Calculated properties

We ran DFT (PBEsol) on ordered GaP0.4As0.4Sb0.2 (#160) and found that its V/N is 22.7 A^3/atom.

When Mg2Pt4Al3 (Cmce) is calculated with DFT (r2SCAN), the plasma frequency is 4.23 eV, the rms Fermi velocity ⟨v_F²⟩^(1/2) is 5.95 ×10⁵ m/s, the resistivity–mean free path product (ρλ) is 17.6 ×10⁻¹⁶ Ω m², the ħω_p,min is 3.75 eV, the maximum plasma frequency is 5.00 eV and the product of resistivity and electron mean free path along the most favourable axis is 13.2 ×10⁻¹⁶ Ω m².

We ran r2SCAN with HSE06 band edges on interstitial H in SrTaF7 (P21/m) and found that its (1+/1−) thermodynamic transition level above the valence band edge is 5.90 eV and its (1+/1−) thermodynamic transition level below the conduction band edge is 1.95 eV.

When AlHf4N3 (#194) is calculated with DFT (PBEsol), the magnetic moment per atom is 0.00 μB/atom.

We ran r2SCAN+rVV10 on C9H13NO3 (#2) and found that its distance to the convex hull is 120 meV per atom, its energy of cohesion is 4.71 eV/atom and its crystallographic density Dx is 1.51 g/cm³.

When the (101) Hg2Cd surface (#139) (top layer Cd, then Hg) is calculated with DFT (r2SCAN), the vacuum work function is 3.98 eV.

We ran r2SCAN with HSE06 band edges on Sb on Zn's site in Li3Zn2SbO6 (C2/m) (remark: further charges may be stable) and found that its (3+/1+) thermodynamic transition level above the valence band edge is 2.89 eV and its (3+/1+) thermodynamic transition level below the conduction band edge is 1.65 eV.

We ran DFT (r2SCAN) on NdPtSb (#186) and found that its avg. Bader vol. (Nd) is 20.0 Å3, its avg. Bader vol. (Pt) is 26.8 Å3 and its avg. Bader vol. (Sb) is 26.3 Å3.

We ran DFT (r2SCAN) on Co68Nb16Si16 metallic glass (remark: a learned potential made the glass) and found that its harmonic cV at 100 K is 0.217 kJ/(kg K), its harmonic cV at 150 K is 0.298 kJ/(kg K), its harmonic cV at 200 K is 0.341 kJ/(kg K), its harmonic cV at 250 K is 0.366 kJ/(kg K), its harmonic cV at 300 K is 0.381 kJ/(kg K) and its harmonic cV at 400 K is 0.397 kJ/(kg K).

When HfCoCuSn (#216) is calculated with DFT (r2SCAN), the volume dependence of the magnetic moment, ∂ln m/∂ln V is 4.44 and the bulk modulus is 151 GPa.

When the orthorhombic InVO4(010)/trigonal Te(10-10) interface is calculated with r2SCAN+rVV10, the work of separation per unit area is 0.52 J m-2, the minimum interfacial distance is 3.06 Å and the interface dipole is 1.69 eV.

When K2ZrGeS5 (#36) is calculated with r2SCAN+rVV10, the electron effective mass along the a axis is 0.19 m_e, the electron effective mass along c is 0.83 m_e and the electron effective mass along b is 3.3 m_e.